{"formula": "(0001) CuPt2 surface", "sg": "No. 164", "case": "sites: 1", "xc": "RPA, on RPBE's structures", "H adsorption energy (RPA) [eV]": -0.35, "adsorption energy of OOH in the random phase approximation [eV]": 4.29, "E_ads(H) − E_ads(OOH) (RPA) [eV]": -4.64}
{"formula": "Pm-3m ScRh3(111) on P-3m1 HfS2(0001)", "xc": "r2SCAN+rVV10", "remark": "this method failed a lab check: work of separation", "work of separation [J/m^2]": 1.58}